r²SCAN + spin-orbit coupling run on Ca2HfZrO6 (P21/c), holes finished: peak relaxation-time-normalized power factor at 300 K = 9.8 ×10¹⁰ W/(m K² s), peak relaxation-time-normalized power factor at 600 K = 21 ×10¹⁰ W/(m K² s), peak relaxation-time-normalized power factor at 900 K = 25 ×10¹⁰ W/(m K² s)
HSE06 + spin-orbit coupling run on TeSe₂ (#5), CB electrons finished: peak relaxation-time-normalized power factor at 300 K = 16 ×10¹⁰ W/(m K² s), peak relaxation-time-normalized power factor at 600 K = 49 ×10¹⁰ W/(m K² s), peak relaxation-time-normalized power factor at 900 K = 85 ×10¹⁰ W/(m K² s)
r²SCAN + spin-orbit coupling run on SbN₂F₅ (#71), CB electrons finished: peak relaxation-time-normalized power factor at 300 K = 5.4 ×10¹⁰ W/(m K² s), peak relaxation-time-normalized power factor at 600 K = 15 ×10¹⁰ W/(m K² s), peak relaxation-time-normalized power factor at 900 K = 25 ×10¹⁰ W/(m K² s)
HSE06 + spin-orbit coupling run on SbSe₂ (#12), CB electrons finished: maximum power factor divided by relaxation time at 300 K with a Seebeck coefficient magnitude of at least 100 μV/K = 4.5 ×10¹⁰ W/(m K² s)
r²SCAN + spin-orbit coupling run on Ge₃Se₂S (#12), valence-band holes (remark: The undoped crystal's own electrons and holes change the coefficient by 10 μV/K or more up to 10¹⁸ per cm³ at 300 K, up to 10¹⁹ at 600 K and up to 10¹⁹ at 900 K, and the second set's often at heavier doping and lower temperature too. Those values hang on the overlap, and on giving electrons and holes the same relaxation time. r2SCAN can close a real gap. HSE06 gives these bands a gap of 0.15 eV) finished: maximum power factor divided by relaxation time at 300 K with a Seebeck coefficient magnitude of at least 100 μV/K = 2.8 ×10¹⁰ W/(m K² s), maximum power factor divided by relaxation time at 600 K with a Seebeck coefficient magnitude of at least 100 μV/K = 13 ×10¹⁰ W/(m K² s)
HSE06 + spin-orbit coupling run on Mg₂Pt₃O₈ (#12), valence-band holes finished: peak relaxation-time-normalized power factor at 300 K = 11 ×10¹⁰ W/(m K² s), peak relaxation-time-normalized power factor at 600 K = 21 ×10¹⁰ W/(m K² s), peak relaxation-time-normalized power factor at 900 K = 26 ×10¹⁰ W/(m K² s)
HSE06 + spin-orbit coupling run on monoclinic RbTaO₃ (#12), CB electrons finished: peak relaxation-time-normalized power factor at 300 K = 5.1 ×10¹⁰ W/(m K² s), peak relaxation-time-normalized power factor at 600 K = 5.1 ×10¹⁰ W/(m K² s), peak relaxation-time-normalized power factor at 900 K = 4.1 ×10¹⁰ W/(m K² s)
HSE06 + spin-orbit coupling run on In₂Se₂S (#109), valence-band holes finished: peak relaxation-time-normalized power factor at 300 K = 15 ×10¹⁰ W/(m K² s), peak relaxation-time-normalized power factor at 600 K = 39 ×10¹⁰ W/(m K² s), peak relaxation-time-normalized power factor at 900 K = 54 ×10¹⁰ W/(m K² s)
HSE06 + spin-orbit coupling run on SrCaCr₂O₈ (#119), valence-band holes (remark: The holes are so heavy that they may hop rather than move in bands, which the calculation assumes) finished: peak relaxation-time-normalized power factor at 300 K = 17 ×10¹⁰ W/(m K² s), peak relaxation-time-normalized power factor at 600 K = 36 ×10¹⁰ W/(m K² s), peak relaxation-time-normalized power factor at 900 K = 41 ×10¹⁰ W/(m K² s)
r²SCAN + spin-orbit coupling run on PrBi₂O₄Br (#123), valence-band holes finished: peak relaxation-time-normalized power factor at 300 K = 12 ×10¹⁰ W/(m K² s), peak relaxation-time-normalized power factor at 600 K = 35 ×10¹⁰ W/(m K² s), peak relaxation-time-normalized power factor at 900 K = 51 ×10¹⁰ W/(m K² s)
r²SCAN + spin-orbit coupling run on Ba₅P₂O₂ (#46), valence-band holes finished: peak relaxation-time-normalized power factor at 300 K = 10 ×10¹⁰ W/(m K² s), peak relaxation-time-normalized power factor at 600 K = 14 ×10¹⁰ W/(m K² s), peak relaxation-time-normalized power factor at 900 K = 18 ×10¹⁰ W/(m K² s)
r²SCAN + spin-orbit coupling run on Cd₃O₂Cl₂ (#14), valence-band holes finished: peak relaxation-time-normalized power factor at 300 K = 12 ×10¹⁰ W/(m K² s), peak relaxation-time-normalized power factor at 600 K = 28 ×10¹⁰ W/(m K² s), peak relaxation-time-normalized power factor at 900 K = 37 ×10¹⁰ W/(m K² s)
HSE06 + spin-orbit coupling run on LaMg₂TaN₄ (#31), CB electrons finished: peak relaxation-time-normalized power factor at 300 K = 3.0 ×10¹⁰ W/(m K² s), peak relaxation-time-normalized power factor at 600 K = 8.2 ×10¹⁰ W/(m K² s), peak relaxation-time-normalized power factor at 900 K = 17 ×10¹⁰ W/(m K² s)
HSE06 + spin-orbit coupling run on CuAu-ordered Ga2SbAs (P-4m2), electrons finished: maximum power factor divided by relaxation time at 300 K with a Seebeck coefficient magnitude of at least 100 μV/K = 3.3 ×10¹⁰ W/(m K² s), maximum power factor divided by relaxation time at 600 K with a Seebeck coefficient magnitude of at least 100 μV/K = 11 ×10¹⁰ W/(m K² s), maximum power factor divided by relaxation time at 900 K with a Seebeck coefficient magnitude of at least 100 μV/K = 26 ×10¹⁰ W/(m K² s)
HSE06 + spin-orbit coupling run on ZnGa2Te3Se (P1), electrons finished: maximum power factor divided by relaxation time at 300 K with a Seebeck coefficient magnitude of at least 100 μV/K = 2.2 ×10¹⁰ W/(m K² s), maximum power factor divided by relaxation time at 600 K with a Seebeck coefficient magnitude of at least 100 μV/K = 24 ×10¹⁰ W/(m K² s)
HSE06 + spin-orbit coupling run on beta-TeO₃, CB electrons finished: peak relaxation-time-normalized power factor at 300 K = 3.0 ×10¹⁰ W/(m K² s), peak relaxation-time-normalized power factor at 600 K = 8.2 ×10¹⁰ W/(m K² s), peak relaxation-time-normalized power factor at 900 K = 15 ×10¹⁰ W/(m K² s)
hybrid DFT (HSE06) run on SrGeO3 (P-1), holes (remark: The holes are so heavy that they may hop rather than move in bands, which the calculation assumes) finished: peak relaxation-time-normalized power factor at 300 K = 6.9 ×10¹⁰ W/(m K² s), peak relaxation-time-normalized power factor at 600 K = 5.8 ×10¹⁰ W/(m K² s), peak relaxation-time-normalized power factor at 900 K = 5.4 ×10¹⁰ W/(m K² s)
hybrid DFT (HSE06) run on NdCuOTe (P4/nmm), holes finished: peak relaxation-time-normalized power factor at 300 K = 22 ×10¹⁰ W/(m K² s), peak relaxation-time-normalized power factor at 600 K = 46 ×10¹⁰ W/(m K² s), peak relaxation-time-normalized power factor at 900 K = 65 ×10¹⁰ W/(m K² s)
HSE06 + spin-orbit coupling run on nitratine (NaNO3) (R-3c), electrons finished: peak relaxation-time-normalized power factor at 300 K = 7.7 ×10¹⁰ W/(m K² s), peak relaxation-time-normalized power factor at 600 K = 18 ×10¹⁰ W/(m K² s), peak relaxation-time-normalized power factor at 900 K = 27 ×10¹⁰ W/(m K² s)
HSE06 + spin-orbit coupling run on Zn₂P₂S₆ (#12), valence-band holes finished: peak relaxation-time-normalized power factor at 300 K = 13 ×10¹⁰ W/(m K² s), peak relaxation-time-normalized power factor at 600 K = 29 ×10¹⁰ W/(m K² s), peak relaxation-time-normalized power factor at 900 K = 41 ×10¹⁰ W/(m K² s)
HSE06 + spin-orbit coupling run on HfZrO₄ (#14), valence-band holes finished: peak relaxation-time-normalized power factor at 300 K = 5.7 ×10¹⁰ W/(m K² s), peak relaxation-time-normalized power factor at 600 K = 15 ×10¹⁰ W/(m K² s), peak relaxation-time-normalized power factor at 900 K = 28 ×10¹⁰ W/(m K² s)
r²SCAN + spin-orbit coupling run on NaLi3Si6 (Pnma), holes (remark: The undoped crystal's own electrons and holes change the coefficient by 10 μV/K or more up to 10¹⁸ per cm³ at 300 K, up to 10¹⁹ at 600 K and up to 10²⁰ at 900 K, and the second set's often at heavier doping and lower temperature too. Those values hang on the gap, and on giving electrons and holes the same relaxation time. r2SCAN usually makes a gap too narrow. HSE06 gives these bands a gap of 0.47 eV) finished: peak relaxation-time-normalized power factor at 300 K = 3.8 ×10¹⁰ W/(m K² s), peak relaxation-time-normalized power factor at 600 K = 9.0 ×10¹⁰ W/(m K² s)
r²SCAN + spin-orbit coupling run on Sr₂AgCuO₄ (#123), valence-band holes (remark: The undoped crystal's own electrons and holes change the coefficient by 10 μV/K or more up to 10²¹ per cm³ at 300 K, up to 10²¹ at 600 K and up to 10²¹ at 900 K, and the second set's often at heavier doping and lower temperature too. Those values hang on the overlap, and on giving electrons and holes the same relaxation time. r2SCAN can close a real gap. HSE06 gives these bands no gap) finished: peak relaxation-time-normalized power factor at 300 K = 0.90 ×10¹⁰ W/(m K² s), peak relaxation-time-normalized power factor at 600 K = 3.5 ×10¹⁰ W/(m K² s), peak relaxation-time-normalized power factor at 900 K = 6.4 ×10¹⁰ W/(m K² s)
r²SCAN+U + spin-orbit coupling run on MgNiO3 (R-3), electrons (remark: The electrons are so heavy that they may hop rather than move in bands, which the calculation assumes) finished: peak relaxation-time-normalized power factor at 300 K = 25 ×10¹⁰ W/(m K² s), peak relaxation-time-normalized power factor at 600 K = 26 ×10¹⁰ W/(m K² s), peak relaxation-time-normalized power factor at 900 K = 25 ×10¹⁰ W/(m K² s)
r²SCAN + spin-orbit coupling run on BiZn₂VO₆ (#2), valence-band holes finished: peak relaxation-time-normalized power factor at 300 K = 12 ×10¹⁰ W/(m K² s), peak relaxation-time-normalized power factor at 600 K = 19 ×10¹⁰ W/(m K² s), peak relaxation-time-normalized power factor at 900 K = 19 ×10¹⁰ W/(m K² s)
r²SCAN + spin-orbit coupling run on In2SnSe (I-42d), electrons (remark: The undoped crystal's own electrons and holes change the coefficient by 10 μV/K or more up to 10¹⁸ per cm³ at 300 K, up to 10¹⁸ at 600 K and up to 10¹⁹ at 900 K, and the second set's often at heavier doping and lower temperature too. Those values hang on the gap, and on giving electrons and holes the same relaxation time. r2SCAN can close a real gap) finished: peak relaxation-time-normalized power factor at 300 K = 0.44 ×10¹⁰ W/(m K² s), peak relaxation-time-normalized power factor at 600 K = 1.7 ×10¹⁰ W/(m K² s), peak relaxation-time-normalized power factor at 900 K = 4.6 ×10¹⁰ W/(m K² s)
r²SCAN + spin-orbit coupling run on NaCdSb (#62), CB electrons (remark: The undoped crystal's own electrons and holes change the coefficient by 10 μV/K or more up to 10¹⁹ per cm³ at 600 K and up to 10¹⁹ at 900 K, and the second set's often at heavier doping and lower temperature too. Those values hang on the gap, and on giving electrons and holes the same relaxation time. r2SCAN usually makes a gap too narrow. HSE06 gives these bands a gap of 0.43 eV) finished: maximum power factor divided by relaxation time at 300 K with a Seebeck coefficient magnitude of at least 100 μV/K = 5.5 ×10¹⁰ W/(m K² s), maximum power factor divided by relaxation time at 600 K with a Seebeck coefficient magnitude of at least 100 μV/K = 17 ×10¹⁰ W/(m K² s), maximum power factor divided by relaxation time at 900 K with a Seebeck coefficient magnitude of at least 100 μV/K = 52 ×10¹⁰ W/(m K² s)
HSE06 + spin-orbit coupling run on Ag₃Cu₃P₂S₈ (#1), CB electrons finished: maximum power factor divided by relaxation time at 300 K with a Seebeck coefficient magnitude of at least 100 μV/K = 2.0 ×10¹⁰ W/(m K² s), maximum power factor divided by relaxation time at 600 K with a Seebeck coefficient magnitude of at least 100 μV/K = 9.9 ×10¹⁰ W/(m K² s)
HSE06 + spin-orbit coupling run on ilmenite-type ZnTiO₃ (#148), CB electrons finished: peak relaxation-time-normalized power factor at 300 K = 36 ×10¹⁰ W/(m K² s), peak relaxation-time-normalized power factor at 600 K = 44 ×10¹⁰ W/(m K² s), peak relaxation-time-normalized power factor at 900 K = 45 ×10¹⁰ W/(m K² s)
HSE06 + spin-orbit coupling run on BaTeO₃ (#11), valence-band holes finished: peak relaxation-time-normalized power factor at 300 K = 25 ×10¹⁰ W/(m K² s), peak relaxation-time-normalized power factor at 600 K = 41 ×10¹⁰ W/(m K² s), peak relaxation-time-normalized power factor at 900 K = 50 ×10¹⁰ W/(m K² s)
HSE06 + spin-orbit coupling run on BiInSe₂ (#160), valence-band holes finished: peak relaxation-time-normalized power factor at 300 K = 19 ×10¹⁰ W/(m K² s), peak relaxation-time-normalized power factor at 600 K = 62 ×10¹⁰ W/(m K² s), peak relaxation-time-normalized power factor at 900 K = 110 ×10¹⁰ W/(m K² s)
HSE06 + spin-orbit coupling run on RbYTe₂ (#194), valence-band holes finished: peak relaxation-time-normalized power factor at 300 K = 5.8 ×10¹⁰ W/(m K² s), peak relaxation-time-normalized power factor at 600 K = 11 ×10¹⁰ W/(m K² s), peak relaxation-time-normalized power factor at 900 K = 16 ×10¹⁰ W/(m K² s)